Computed values

Sn2Fe5Si (Cmmm, no. 65)
functional: PBEsol
remark: not the ground state
maximum first-shell Sn–neighbour separation r_max: 3.052 angstrom